Calculated properties

CsCl-type RuAl by r²SCAN => volume of the conventional unit cell 26.58 Å³, number of atoms in the cell 2
intermetallic Sr$_2$PtAu (Fm$\bar{3}$m, cubic) by r2SCAN+rVV10 => volume of the conventional unit cell 405.6 Å³, number of atoms in the cell 16, volume per atom 25.35 Å³
ordered La$_4$SbSe$_{0.5}$S$_{2.5}$ (Fmmm, orthorhombic) by PET-MAD-S 1.6 (machine-learned potential) => volume of the conventional unit cell (64 atoms) 1800 Å³, volume per atom 28.13 Å³
intermetallic MgPt$_2$ (P$\bar{6}$2m, hexagonal) by LDA => volume of the conventional unit cell 89.10 Å³, number of formula units Z 2
copper beryllium gallium telluride (CuBe$_2$GaTe$_4$) (I$\bar{4}$2m, tetragonal) by HSE => volume of the conventional unit cell 398.2 Å³, number of formula units Z 2
alpha-V$_2$O$_5$ by r2SCAN+D4 => volume of the conventional unit cell (14 atoms) 174.6 Å³
InAlO3 (R32) by GGA-PBE => volume of the conventional unit cell (hexagonal axes, Z = 6) 326.3 Å³
titanium tantalum telluride (Ti$_3$TaTe$_8$) (R$\bar{3}$m, rhombohedral) by r2SCAN+rVV10 => volume of the conventional unit cell (hexagonal axes) 1012 Å³, number of formula units Z 3, volume per atom 28.11 Å³